The (10-1) surface of C2H20CuLi2N6O22P6 (P-1) (ending in O (out of HNO2) over O (out of HP2O3), H (out of HO), H, O (out of HO), H, HP2O2 (out of HP2O3), HNO (out of HNO2) and O, from the bulk band edges) was studied in r2SCAN+rVV10, where its conduction band minimum below the vacuum level equals 4.7 eV. The neutral Ti self-interstitial (Tiᵢ) in TiHf₂GeO₈ (#3) (supercell of 36 atoms) was studied in HISS (remark: doubtful), where its theoretical maximum gap around the Fermi energy equals 2.475 eV. Within DFT (r2SCAN), IrPb₂NaO₆ (#146) is found to have a Pb 6s electron count per atom (filled states) of 1.6, a centre of gravity of the occupied Pb 6s states with respect to the Fermi energy of -6.64 eV, a Pb 6p electron count per atom (filled states) of 0.9, a centre of gravity of the occupied Pb 6p states with respect to the Fermi energy of -4.17 eV, an Ir 5d electron count per atom (filled states) of 6.2 and a centre of gravity of the occupied Ir 5d states with respect to the Fermi energy of -4.65 eV. Within r2SCAN+rVV10, the Tl₃S₂ (010) surface (#6) is found to have a surface energy γ of 0.5 J m⁻².